Formula  Symmetry  Functional  Unit cell volume [Å³]  Number of formula units Z
trigonal TaSnGe2  P3m1, trigonal  PBEsol  276.9  3